HfTi2Ag2NiAl3 (Amm2) by r2SCAN+rVV10 -> cell volume V 289.7 Å³, number of formula units Z 2
TiCuLa2O6 (P-1) by r2SCAN meta-GGA -> cell volume (20 atoms) 247.2 Å³, volume per atom 12.36 Å³
Cd2SeTe (R3m) by DFT (PBEsol) -> volume of the unit cell (hexagonal axes) 374.0 Å³, number of formula units Z 3
C15 V2Ta by r2SCAN meta-GGA -> unit-cell volume (Z = 8) 357.8 Å³
Ti5C2N3 (I4/mmm) by DFT (PBE) -> volume of the unit cell 195.8 Å³, number of atoms in the cell 20
SnTiTeSSe2 (P1) by r2SCAN meta-GGA -> unit cell volume (Z = 1) 189.7 Å³, volume per atom 31.62 Å³
Ni2TiMg (Fm-3m) by SCAN -> unit cell volume (Z = 4) 210.5 Å³, volume per atom 13.16 Å³
alpha-Cu4Ti by r2SCAN+rVV10 -> unit cell volume 121.8 Å³, number of atoms in the cell 10
Y2Si2CN6 (Immm) by vdW-DF-C09 -> cell volume V 354.1 Å³, number of formula units Z 2, volume per atom 16.10 Å³
Al2YLaO6 (Imm2) by r2SCAN meta-GGA -> conventional cell volume 211.1 Å³, number of formula units Z 2
corundum-type In2O3 by r2SCAN meta-GGA -> volume of the conventional unit cell (hexagonal axes, Z = 6) 384.8 Å³
InBN2 (P-4m2) by r2SCAN meta-GGA -> unit-cell volume 40.12 Å³, number of atoms in the cell 4
NiAs-type NbS (P63/mmc) by MACE-MPA-0 (machine-learned potential) -> volume of the conventional unit cell (4 atoms) 62.92 Å³
MoCo4Al5 (P4/mmm) by DFT (PBEsol) -> unit cell volume 119.7 Å³, number of atoms in the cell 10
Ba2AuO3Br (Cmcm) by r2SCAN meta-GGA -> unit cell volume (28 atoms) 644.3 Å³
InNi4 (I4/m) by r2SCAN meta-GGA -> cell volume (Z = 2) 122.6 Å³
Pt4Si3As (P2_1) by DFT (PBEsol) -> unit cell volume (Z = 2) 249.8 Å³
YbZnGa (P63/mmc) by r2SCAN meta-GGA -> unit cell volume (Z = 2) 119.6 Å³
WTeCr2O12 (P4) by DFT (PBEsol) -> cell volume 193.9 Å³, number of formula units Z 1
CdLiRbS2 (C2/m) by r2SCAN+rVV10 -> unit cell volume (Z = 4) 510.2 Å³
NbMoN2 (Pmma) by PET-OMAD-S (machine-learned potential) -> unit-cell volume 81.69 Å³, number of formula units Z 2, volume per atom 10.21 Å³
CdSiO3 (C2/c) by r2SCAN meta-GGA -> volume of the unit cell (Z = 8) 487.6 Å³, volume per atom 12.19 Å³
Sc2Ge2Te5 (P-3m1) by r2SCAN+rVV10 -> cell volume V 2093 Å³, number of formula units Z 8, volume per atom 29.07 Å³
Cs2SbO3F (I4mm) by SevenNet-0 (machine-learned potential) -> unit cell volume (Z = 2) 285.7 Å³
Cu2Ni (I4/mmm) by DFT (PBEsol) -> cell volume V 65.76 Å³, number of atoms in the cell 6, volume per atom 10.96 Å³
BiSnIn (F-43m) by DFT (PBEsol) -> unit cell volume 389.1 Å³, number of formula units Z 4
V2MgO2F8 (C2/m) by LDA+U -> cell volume (26 atoms) 336.9 Å³
Tl2BrI (P4/mmm) by PET-OMAD-S (machine-learned potential) -> volume of the conventional unit cell (4 atoms) 152.6 Å³
C6H8ClNO3 (P2_1/c) by r2SCAN+rVV10 -> volume of the conventional unit cell 758.5 Å³, number of atoms in the cell 76
Ga2InN3 (Cm) by DFT (PBEsol) -> conventional cell volume 303.0 Å³, number of atoms in the cell 24
GeSi3 (P-4m2) by MACE-MPA-0 (machine-learned potential) -> unit cell volume 84.27 Å³, number of atoms in the cell 4, volume per atom 21.07 Å³
Pd2NiTi (P4/mmm) by r2SCAN meta-GGA -> unit cell volume 54.73 Å³, number of formula units Z 1, volume per atom 13.68 Å³